Computed values

| Formula | Symmetry | System | measured | Functional | Remark | Result |
|---|---|---|---|---|---|---|
| NiSrSi | P4/nmm | - | - | BEEF-vdW | - | cell volume per atom 23.7 Å³/atom |
| NdK₂IO₆ | Fm3̄m | - | - | r2SCAN meta-GGA | - | shortest I–O bond length 1.88 angstrom; shortest Nd–O bond length 2.33 angstrom; shortest K–O bond length 2.98 angstrom |
| Ca₂P₂Se₆ | P2₁/c | (100) surface, top layer Se, then Se and Ca, from the bulk band edges | - | HSE06 hybrid DFT | - | VBM depth below vacuum 6.25 eV |
| WMo₂TaTe₈ | Imm2 | - | - | r2SCAN+rVV10 | - | theoretical bandgap 0.00 eV |
| Hg₂Mg₄STe₅ | P3m1 | external pressure of 3 GPa | - | HSE06 hybrid DFT | - | theoretical bandgap 0.00 eV |
| C40 chromium disilicide | P6₂22 | - | band gap 0.35 eV (C40, single crystal) | r2SCANh | - | theoretical bandgap 1.23 eV |
| VIrPtZn | P4mm | - | - | r2SCAN meta-GGA | - | electric field gradient (EFG) Vzz at vanadium nuclei 0.81 ×10²¹ V/m²; asymmetry parameter of the electric field gradient at V 0.00; modulus of the vanadium nuclear quadrupole coupling e²Qq/h 1.02 MHz; highest V NQR frequency 0.218 MHz; electric field gradient (EFG) Vzz at zinc nuclei -0.72 ×10²¹ V/m²; asymmetry parameter of the electric field gradient at Zn 0.00 |
| LiPtPd2 | P4/mmm | on the lattice of MgPtPd2 | - | DFT-LDA | - | DOS near EF (about ±0.2 eV) 0.890 states/eV per atom; Fermi velocity averaged over the Fermi surface 3.455 10⁵ m/s |
| β-Ta₂N (0001)/cubic iridium (111) | - | - | - | r2SCAN+rVV10 | - | work of separation 6.90 J m-2; closest atomic contact across the interface 2.48 angstrom; V_CPD -0.751 eV |
| ZrCu₂SeS₂ | C2/m | - | - | r2SCAN meta-GGA | - | average LO phonon energy 27 meV |
| VZnO₃ | P1̄ | - | - | r2SCAN+U and HSE06 | - | high-frequency dielectric constant ε∞ 4.97; vibrational part of the static dielectric constant 15.7; refractive index 2.23; optical anisotropy Δn 0.315; reflectance R (hν < Eg) 0.145; electronic dipole polarizability 7.05 Å³ per formula unit |
| Zr₂LaBaO₅ | P4/mmm | - | - | vdW-DF2 | - | DOS near EF (about ±0.2 eV) 0.251 states/eV per atom |
| TaAuS₂ | P6̄m2 | - | - | r2SCAN meta-GGA | without LO-TO splitting | maximum zone-center phonon frequency (no LO-TO splitting) 460 cm-1 |
| Al₂CuAuSe₄ | I4̄ | [100]–[001] shear strain: +3.38% | - | r2SCAN meta-GGA | - | lowest ω_opt(Γ) (< 0 if imaginary) 13.08 cm-1 |
| ordered PdTe₀.₂₅Se₀.₇₅ | R3m | - | - | rev-vdW-DF2 | - | total magnetic moment per atom 0.00 μB per atom |
| Sc₆Se₅S | C2/m | - | - | r2SCAN meta-GGA | - | CIELAB lightness L* 72; a* value -1; yellowness (b*) 46; CIELAB chroma 46 |